First-principles data

With Boltzmann equation in r2SCAN, we obtain for tetragonal scandium tellurate [P4_2/mnm] (temperature: 300) a mean lattice thermal conductivity in r2SCAN at 300 K of 18.3 W/(m K), a lattice thermal conductivity in its worst direction at 300 K by the Boltzmann equation in r2SCAN of 18.07 W/(m K), a ratio of the best direction's lattice thermal conductivity to the worst's at 300 K by the Boltzmann equation in r2SCAN of 1.03, a mean width of the phonons, as a share of their frequency, at 300 K by the Boltzmann equation in r2SCAN of 1.17 % and a share of the lattice thermal conductivity that is tunnelling between modes at 300 K by the Boltzmann equation in r2SCAN of 2.30 %.